According to r2SCAN+rVV10, MgTe (magnesium telluride) [#63] has an energy above hull of 133 meV/atom, a cohesive energy of 3.06 eV/atom, a density of 3.43 g/cm³ and a formation energy with spin-orbit coupling of -0.887 eV/atom. Measurements on MgTe (phase not stated) find a cohesive energy of 2.86 eV per atom (heats of formation). Measurements on MgTe (wurtzite, P63mc) find a density of 3.86 g/cm³ (calculated density) and a formation enthalpy of -209.2 kJ/mol (298 K). At the HSE06 level, C9H16CuN2O7 [P-1] shows a sizes of the largest moments within atomic spheres (Cu) of 0.74 μB. According to r2SCAN+rVV10, Fm-3m PbSe(110) on Fd-3m La2Zr2O7(110) has a work of separation of 0.45 J/m², a shortest distance across of 2.29 Å and an interface dipole of 0.61 eV. According to r2SCAN+rVV10, a two-dimensional structure of PtSnMoS6 [#149] (2L) has a cleavage energy of 0.28 J/m². According to r2SCAN, LaTiIr2Al [I-4m2] has a states at Fermi level with spin-orbit coupling of 0.74 per eV per atom and a cohesive energy with spin-orbit coupling of 5.91 eV/atom. At the r2SCAN level, Mg2IrIn [#119] shows a states at the Fermi level per eV per atom of its element (Ir 5d) of 0.52, a states at the Fermi level per eV per atom of its element (In 5s) of 0.056 and a states at the Fermi level per eV per atom of its element (In 5p) of 0.45. According to r2SCAN, KGeON [#29] has an electronic permittivity of 3.36, an ionic permittivity of 4.44, a refractive index of 1.83, a birefringence of 0.127, a reflectance below the gap of 0.086 and an electronic polarisability of 6.37 Å³ per formula unit. According to r2SCAN+rVV10, amorphous P13Te76Se11 (remark: a learned potential made the glass; this method failed its lab check; its conductivities tend to be low) has a Allen-Feldman thermal conductivity (100 K) of 0.131 W/(m K), a Allen-Feldman thermal conductivity (150 K) of 0.135 W/(m K), a Allen-Feldman thermal conductivity (200 K) of 0.136 W/(m K), a Allen-Feldman thermal conductivity (250 K) of 0.137 W/(m K), a Allen-Feldman thermal conductivity (400 K) of 0.138 W/(m K) and a Allen-Feldman thermal conductivity (500 K) of 0.138 W/(m K). At the r2SCAN+rVV10 level, K3LaSc2Te6 [#12] shows a field gradient Vzz (La) of 2.44 ×10²¹ V/m², a field gradient's asymmetry (La) of 0.12, a quadrupole coupling size (La) of 12.2 MHz, a highest NQR line (La) of 2.60 MHz, a field gradient Vzz (Sc) of -0.114 ×10²¹ V/m² and a field gradient's asymmetry (Sc) of 0.78. At the r2SCAN+SOC level, In2AlN3 [#36] shows a undoped conductivity over relaxation time (a, 900 K) of 0.0022 ×10¹⁸ per Ω m s, a undoped conductivity over relaxation time (b, 900 K) of 0.0022 ×10¹⁸ per Ω m s and a undoped conductivity over relaxation time (c, 900 K) of 0.0021 ×10¹⁸ per Ω m s. According to r2SCAN, Zr8N5 [P-4m2] has a superconducting gap of 0.064 meV, a London penetration depth of 74 nm, a coherence length of 970 nm, a Sommerfeld coefficient with phonon enhancement of 15 mJ/(K² mol of formula units), a states of both spins at Fermi level of 0.34 per eV per atom and a plasma energy of 3.2 eV. According to HSE06, MgCd2Se3 [Cmc21] has a calculated band gap of 2.22 eV. According to r2SCAN, Sr6RhAu3 [P21/c] has a calculated band gap of 0.00 eV. At the r2SCAN level, Mg2Ag3In [#15] shows a width of hyperbolic range of 0.00 eV and a mean interband ε2 from 800 to 2500 nm of 52. At the r2SCAN level, Ti2TaIr [#131] shows an energy of formation of -0.60 eV per atom. According to r2SCAN+U, Ca5MnO6 [#12] has an energy above hull of 15 meV/atom and a density of 3.66 g/cm³. According to r2SCAN, PtAgB [#166] has a nearest neighbours (B–B) of 2.06 Å, a nearest neighbours (Pt–B) of 2.11 Å and a nearest neighbours (Pt–Ag) of 2.87 Å. According to r2SCAN, the Ca2InGaN2(001) surface [#99] (Ca termination above N and In) has a work function of 2.13 eV. According to r2SCAN, the L21 Co2TaAl(110) surface has a surface energy of 2.77 J/m². At the HSE06 level, C16H28MnN10O10 [#2] shows a calculated least direct gap of 4.27 eV. At the r2SCAN level, Mg3In5 [#139] shows an interband ε2 (3 eV) of 5.3 and an interband ε2 (5 eV) of 1.0. According to r2SCAN, ZnGaAlO4 [#74] (at T = 300 K) has a median free path (heat carriers) of 130 nm, a median speed (heat carriers) of 4.2 km/s and a median lifetime (heat carriers) of 30 ps. At the r2SCAN+rVV10 level, Cs2UO2(NO3)4 [#14] shows a bulk modulus of 22 GPa. According to LDA, a (100)-oriented slab of CuAl8 (slab thickness ca. 8 Å, Miller indices {110} in the underlying cubic lattice, Ga substitution at the outermost Al positions) has a work function of 4.08 eV. At the PET-OMat-S (machine-learned potential) level, Hf4AgIn3 [#139] shows a bulk modulus of 100 GPa. At the r2SCAN level, HfZrNi [#69] shows an interband ε2 (0.5 eV) of 116, an interband ε2 (0.75 eV) of 85, an interband ε2 (1 eV) of 57, an interband ε2 (1.25 eV) of 44, an interband ε2 (1.5 eV) of 35 and an interband ε2 (2 eV) of 22. At the MS-B86bl level, MgScCu4 [#216] shows an energy of formation of -0.25 eV per atom. At the r2SCAN+rVV10 level, MgSb2Se4 [#36] shows a calculated least direct gap with spin-orbit coupling of 1.37 eV. At the r2SCAN+rVV10 level, BaAgSbSe3 [#15] shows an electrons per atom (filled shells, Ag 4d) of 9.8, a band centre from the valence band top (filled shells, Ag 4d) of -3.65 eV, an electrons per atom (filled shells, Ba 5p) of 6.0, a band centre from the valence band top (filled shells, Ba 5p) of -12.92 eV, an electrons per atom (filled shells, Sb 5s) of 1.8 and a band centre from the valence band top (filled shells, Sb 5s) of -8.97 eV. According to r2SCAN with HSE06 band edges, the Ga/SiO2 interface (remark: a learned potential made the glass; doubtful) has a hole barrier of 5.04 eV. According to r2SCAN+rVV10, NiAl2Se4 [P-3m1] has a bulk modulus of 39 GPa. According to HSE06, ZrCuIn2 [#123] (in the unit cell of ZrAgIn2) has a density of states within about 0.2 eV of the Fermi level of 0.283 states/eV per atom and a mean Fermi velocity of 7.274 10⁵ m/s.